CrCdO6I (P312) | DFT (PBEsol) (remark: not the ground state) | unit cell volume (9 atoms) 108.7 Å³
SrGe3Si4 (R-3m) | r2SCAN meta-GGA | unit cell volume (hexagonal axes) 2142 Å³ | number of formula units Z 12
C12H14Cl2Te (P-1) | r2SCAN+rVV10 | unit cell volume (58 atoms) 654.8 Å³ | volume per atom 11.29 Å³
Sn3Ge6Si (R3m) | r2SCAN meta-GGA | unit cell volume (hexagonal axes) 782.2 Å³ | number of formula units Z 3 | volume per atom 26.07 Å³
GeSn6C (Pm) | DFT-LDA | unit cell volume (Z = 1) 211.8 Å³
Ga2Al2GeSb2Te (C2) | MACE-MPA-0 (machine-learned potential) | unit cell volume (16 atoms) 457.4 Å³
β-cristobalite-type germanium oxide (I-42d) | rev-vdW-DF2 | unit cell volume 191.9 Å³ | number of atoms in the cell 12 | volume per atom 15.99 Å³
MgCuSrF6 (C2/c) | r2SCAN+U | unit cell volume 498.2 Å³ | number of formula units Z 4